First-principles data

r²SCAN with HSE06 band edges run on tetragonal BTO (No. 99), substitutional S on the O site (SO), crystallographic site 1b, atomic coordinates (0.5, 0.5, 0.04) (remark: By its imaginary polar vibration the perfect crystal would distort at 0 K, and these numbers are for the undistorted form) finished: transition level ε(2+/0) measured from the VBM = 1.25 eV, transition level ε(2+/0) measured down from the CBM = 2.06 eV
HSE06 run on baddeleyite-type hafnia, defect pair of substitutional C on the O site and substitutional Mg on the Hf site (CO–MgHf) finished: transition level ε(2-/4-) measured from the VBM = 3.90 eV, transition level ε(2-/4-) measured down from the CBM = 1.78 eV
PBEsol run on α-neodymium metaborate finished: E_form = -2.80 eV per atom
r2SCAN run on LaPd2Ga (Pnma) finished: ratio of absorption cross-section to particle volume for a small sphere suspended in water at wavelengths of 400 to 700 nm = 17 μm²/μm³, ratio of absorption cross-section to particle volume for a small sphere suspended in water at wavelengths of 700 to 1350 nm = 5.5 μm²/μm³
r²SCAN+rVV10 run on CaInNpCl6 (No. 163) finished: magnetization = 0.16 T
vdW-DF2 run on CdZn3SnO6 (No. 160) finished: E_form = -1.53 eV per atom
r2SCAN run on ScHf2In3 (P4/mmm) finished: average atomic basin volume of scandium from Bader analysis = 13.9 Å^3, average atomic basin volume of hafnium from Bader analysis = 18.7 Å^3, average atomic basin volume of indium from Bader analysis = 26.1 Å^3
r2SCAN run on amorphous O-In (40 at.% In, balance O), substitutional Se on the O site (SeO), avg. over sites (remark: the same calculation in HSE06 failed its lab check; a learned potential made the glass) finished: transition level ε(2+/1+) measured from the VBM = 1.44 eV, transition level ε(1+/0) measured from the VBM = 0.63 eV, transition level ε(2+/0) measured from the VBM = 1.03 eV
r2SCAN run on Sc2RhAl (No. 123) finished: L* value = 75, a* = 1, CIELAB b* (+ yellow, − blue) = 2, colour coordinate C* (CIELAB) = 2
r²SCAN with HSE06 band edges run on Mg2Cu contact to silicon(111) (remark: this method failed its lab check) finished: ΦBn = 0.64 eV, ΦBp = 0.48 eV
r2SCAN run on CaScF5 (C2/c) finished: Pugh's ratio B/G = 2.37, longitudinal wave speed cL = 6.47 km/s, shear wave velocity = 3.36 km/s, vm = 3.76 km/s, Debye temp. = 450 K, glass limit of κ_lat = 1.2 W/(m K)
r2SCAN run on Ca2TmTaO6 (No. 44) finished: V/N = 14.1 Å³ per atom
the study of adsorption in HSE06+D4 (starting from r²SCAN's structures) run on pyrite-type zinc diselenide (100) surface (No. 205), slab: large finished: HSE06-D4 adsorption energy of CO = -0.29 eV
HSE06 run on CaScSe2 (No. 123), in the CaYSe2 lattice finished: theoretical bandgap = 0.00 eV
r²SCAN with spin–orbit coupling run on half-Heusler DyAuPb, electrons in the conduction band (remark: The undoped crystal's own electrons and holes change the coefficient by 10 μV/K or more up to 10²⁰ per cm³ at 300 K, up to 10²⁰ at 600 K and up to 10²⁰ at 900 K, and the second set's often at heavier doping and lower temperature too. Those values hang on the overlap, and on giving electrons and holes the same relaxation time. r2SCAN can close a real gap. In the DFT code and without spin-orbit coupling, HSE06 gives these bands no gap) finished: Seebeck coefficient (1e+18 cm⁻³ doping, 600 K) = -51 μV/K, Seebeck coefficient (1e+19 cm⁻³ doping, 600 K) = -55 μV/K, Seebeck coefficient (1e+20 cm⁻³ doping, 600 K) = -85 μV/K, Seebeck coefficient (1e+21 cm⁻³ doping, 600 K) = -75 μV/K
r2SCAN run on ZrCu2Cd (Fm-3m) finished: DOS at the Fermi level = 0.33 per eV per atom
HSE06 with spin–orbit coupling run on InSeF (No. 12), p-type carriers finished: Seebeck coefficient (1e+18 cm⁻³ doping, 900 K) = 698 μV/K, Seebeck coefficient (1e+19 cm⁻³ doping, 900 K) = 499 μV/K, Seebeck coefficient (1e+20 cm⁻³ doping, 900 K) = 302 μV/K, Seebeck coefficient (1e+21 cm⁻³ doping, 900 K) = 111 μV/K
r2SCAN run on Nb2Pd9Bi (No. 123) finished: imaginary part of the dielectric constant due to interband transitions at 0.5 eV = 66, imaginary part of the dielectric constant due to interband transitions at 0.75 eV = 61, imaginary part of the dielectric constant due to interband transitions at 1 eV = 41, imaginary part of the dielectric constant due to interband transitions at 1.25 eV = 37, imaginary part of the dielectric constant due to interband transitions at 1.5 eV = 42, imaginary part of the dielectric constant due to interband transitions at 2 eV = 36
r2SCAN run on NbVPt6 (No. 123) finished: imaginary part of the dielectric constant due to interband transitions at 3 eV = 30, imaginary part of the dielectric constant due to interband transitions at 5 eV = 7.7
r²SCAN+rVV10 shifted to the HSE06 gap run on C13H9NO3 (No. 2) finished: real part of the refractive index at 589 nm with the electric field 13° off the b axis = 1.61, refractive index at 589 nm in a direction 30° from the a axis = 1.91, 589 nm refractive index for polarization 21° off the c-axis = 2.33
r2SCAN run on LaY2Au3 (P4/mmm) finished: Fermi-level DOS projected onto La 5d orbitals (per eV per La atom) = 1.17, Fermi-level DOS projected onto La 4f orbitals (per eV per La atom) = 0.12, Fermi-level DOS projected onto Y 4d orbitals (per eV per Y atom) = 0.66, Fermi-level DOS projected onto Au 5d orbitals (per eV per Au atom) = 0.089
r²SCAN+U run on Cs2Fe2P3O8F7 (No. 41) (remark: has imaginary modes) finished: most negative phonon frequency = -42 cm⁻¹, highest lattice vibrational frequency = 1311 cm⁻¹, highest zone-center longitudinal optical phonon frequency = 1311 cm⁻¹
r2SCAN run on TiNb2AuN (P4/mmm) finished: unscreened free-electron (Drude) plasma energy = 2.83 eV, minimum unscreened ħω_p over polarizations = 2.62 eV, position of the lowest plasmon resonance = 13.41 eV, solar absorptance of an opaque sample = 41 %, T_vis of a 10 nm film = 18 %, hyperbolic window width = 0.00 eV
r2SCAN run on Pd2PtSn4 (No. 12) finished: real relative permittivity (n² − k²) at 633 nm = -6.3, imaginary part of the dielectric constant at a wavelength of 633 nm = 20